Calculated properties

compound  theory  remark  result
F-43m GaP(110) on R3m MoS2(0001)  r²SCAN+rVV10  -  work of interfacial separation 0.26 J/m^2; smallest cross-interface atomic separation 3.37 angstrom; dipole-induced potential shift at the interface -0.08 eV
Si(110) with a LiCoO2(10-14) overlayer, lattice match 3  r²SCAN+rVV10  -  work of interfacial separation 2.08 J/m^2; smallest cross-interface atomic separation 1.71 angstrom; dipole-induced potential shift at the interface -0.844 eV
SrSn(001) with a tetragonal YSi2(101) overlayer  r²SCAN+rVV10  -  work of interfacial separation 1.12 J/m^2; smallest cross-interface atomic separation 2.78 angstrom; contact potential difference Φ(YSi2) − Φ(SrSn) 0.12 eV
InSe(0001) (P-6m2) with a BaSiF6(11-20) overlayer  r²SCAN+rVV10  -  work of interfacial separation 0.20 J/m^2; smallest cross-interface atomic separation 2.97 angstrom; dipole-induced potential shift at the interface 0.09 eV
ZrIr3(111) with an In(101) overlayer  r²SCAN+rVV10  -  work of interfacial separation 2.91 J/m^2; smallest cross-interface atomic separation 2.76 angstrom; contact potential difference Φ(In) − Φ(ZrIr3) -0.82 eV
MgSiN2(010) with a TaN(10-11) (P-62m) overlayer  r²SCAN+rVV10  this method failed a lab check: work of separation  work of interfacial separation 2.27 J/m^2
Ag2MoO4(111) with a Hf3Al3C5(0001) overlayer  r²SCAN+rVV10  this method failed a lab check: work of separation  work of interfacial separation 2.82 J/m^2
LiTa3O8(010) with a ZnO(10-10) overlayer  r²SCAN+rVV10  -  work of interfacial separation 2.07 J/m^2; smallest cross-interface atomic separation 1.98 angstrom; dipole-induced potential shift at the interface -0.49 eV